Simulation summary

Within r2SCAN, ScAl7 [Fm-3m] is found to have a V_zz(Sc) of 0.00 ×10²¹ V/m².

Within r2SCAN, cubic Cu₃Tb₃Sb₄ [I4̄3d] is found to have an elastic constant C11 of 159 GPa, an elastic constant C12 of 46.0 GPa and an elastic constant C44 of 55.6 GPa.

orthorhombic Cu2GeSe3 [Imm2] (+0.5% biaxial strain in the (010) plane) was studied in r2SCAN, where its maximum first-shell bond length around selenium equals 2.512 Å and its strain component in the direction normal to (010) equals -0.361 %.

trigonal Al₂LaScSi₂ [P3̄m1] was studied in PET-OMAD-S (machine-learned potential), where its lowest q = 0 optical phonon frequency ν_opt (minus sign if imaginary) equals 102.0 cm-1.

Within r2SCAN, Eu2PdSi3 [P6/mmm] is found to have a largest phonon frequency in the Brillouin zone of 437 cm-1, a mean phonon frequency of 187 cm-1, a Debye temperature from the mean phonon frequency of 359 K, a widest gap in the phonon density of states of 42 cm-1, an E_ZPE of 34.8 meV/atom and a constant-volume specific heat (Cv, 298 K) of 0.278 J g⁻¹ K⁻¹.

Within r2SCAN+rVV10, monoclinic ordered GeTe₀.₇₅Se₀.₂₅ [P2/c] is found to have an electron band mass of 0.11 mₑ.

orthorhombic MnSc₃ [Cmcm] was studied in r2SCAN, where its Sc–Mn nearest-neighbor distance equals 2.90 Å.

triclinic Mg₂Ca₇SN₅ [P1] (mid pair) was studied in MACE-MPA-0+D3(BJ) (machine-learned potential) (remark: doubtful: it relaxed to a cell whose proportions differ from the given one's by over 8%), where its pair binding energy (negative = bound) equals 0.794 eV.

Within r2SCAN with HSE06 band edges, the H vacancy (VH) in tetragonal NaBH₄ [P4₂/nmc] (μ_i fixed by the host's decomposition phases) is found to have a defect formation energy with E_F halfway between the VBM and CBM of 1.18 eV.

Within derived from HSE06, and from the study of self-trapping (r2SCAN, with the carrier's self-interaction removed), LiCa2CuN2 [P42/mnm] is found to have a theoretical band-gap energy reduced by the depth of the small hole polaron level of 1.66 eV.

monoclinic W₄Nb [C2/m] was studied in r2SCAN, where its elastic constant C11 equals 454 GPa, its elastic constant C12 equals 202 GPa, its elastic constant C13 equals 210 GPa, its elastic constant C22 equals 461 GPa, its elastic constant C23 equals 204 GPa and its elastic constant C33 equals 452 GPa.

Within r2SCAN, tetragonal Ru₂EuGeAs [I4mm] is found to have a reflectance (λ = 450 nm) of 42 %, a reflectance (λ = 550 nm) of 43 %, a reflectance (λ = 633 nm) of 44 % and a reflectance (λ = 650 nm) of 43 %.

triclinic PbSnMg₂PAs₃ [P1] was studied in PET-OMAD-S (machine-learned potential), where its transverse elastic wave velocity in the polycrystal equals 2.034 km s⁻¹ and its Debye temperature from elastic constants equals 224.5 K.

orthorhombic In₂AuNi₂Sn [Cmmm] was studied in PBEsol, where its optical reflectivity at a wavelength of 589 nm equals 52.92 %, its real part of the complex refractive index at 589 nm equals 2.795, its optical extinction coefficient at a wavelength of 589 nm equals 3.057, its real part of the complex refractive index at 193 nm equals 1.051 and its optical extinction coefficient at a wavelength of 193 nm equals 2.013.

Within r2SCAN, trigonal ZnCoSb₂ [P3̄m1] is found to have a modulus of rigidity of 43 GPa and a modulus of elasticity of 112 GPa.

orthorhombic AlAg₂GeTe₄ [Pmn2₁] was studied in r2SCAN+rVV10, where its B_0 equals 44 GPa.

tetragonal V₂TaZrGe₂ [P4mm] was studied in PBEsol, where its lowest q = 0 optical phonon frequency ν_opt (minus sign if imaginary) equals 93.88 cm-1.

Within r2SCAN+U, orthorhombic Co₃P₆O₂₀ [C222₁] is found to have an opposite-spin valence band edge below the VBM of 0.09 eV and an energy of the other spin channel's band edge above the conduction band minimum of 0.98 eV.

a LaGa₂(0001) contact on BeAl₂O₄(100) was studied in r2SCAN+rVV10 with HSE06 band edges (remark: this method failed a lab check: a barrier's change between two metals on one substrate), where its n-type SBH equals 3.86 eV and its p-type SBH equals 4.54 eV.

Within r2SCAN+rVV10, monoclinic PuPa₂Na₂Se₆ [C2/m] is found to have an absolute local spin moment on Pa including SOC of 1.03 Bohr magnetons, an absolute local spin moment on Pu including SOC of 4.89 Bohr magnetons and a net spin moment μ_S from a spin-orbit calculation of 7.69 μB per formula unit.

Within r2SCAN+rVV10, monoclinic CdSbP [C2] (at a temperature of 600 K) is found to have a median phonon mean free path for heat conduction of 27 nm, a median speed of heat-carrying phonons of 1.9 km s⁻¹ and a median relaxation time of heat-carrying phonons of 12 ps.

Nb on the Hf site (NbHf) in triclinic HfNa₂Si₂O₇ [P1̄] was studied in r2SCAN with HSE06 band edges, where its no-phonon line energy for hole trapping by the defect in charge state 0 equals 3.97 eV, its Franck–Condon relaxation energy on hole trapping by the 0 charge state equals 1.17 eV, its mean energy of the phonons coupled to hole capture by a centre of charge 0 equals 96 meV, its lower bound on the Huang–Rhys factor S for hole capture in charge state 0 equals 12.2 and its emission peak energy for radiative hole capture in charge state 0 equals 2.80 eV.

monoclinic HgZn₂Se₂Te [Cm] was studied in SOGGA, where its B_0 equals 54 GPa.

Within r2SCAN+rVV10, monoclinic UPb₂Cs₂Se₆ [C2/m] is found to have a theoretical band gap E_g of 0.86 eV.